DFT results

[GFN1-xTB (tight binding)] Pt [Fm-3m]: unit cell volume (4 atoms) = 69.13 Å³
[r2SCAN] NbZn2 [P63/mmc]: unit cell volume = 177.1 Å³, number of atoms in the cell = 12, volume per atom = 14.76 Å³